{"formula": "SrFeCoSi₂", "sg": "F222", "xc": "r2SCAN", "average volume per atom [Å³ per atom]": 16.7}